DFT results

| Crystal | Space group | Method | Result | experiment |
|---|---|---|---|---|
| Nb2O5 | Pmmn, no. 59 | HSE06+D3(BJ) | calculated energy band gap 3.8 eV | Nb2O5 (phase not stated): band gap 3.4 eV (n-type) |
| Li2Ag3OsO6 | C2/m, no. 12 | r²SCAN | m_e* 0.92 mₑ | - |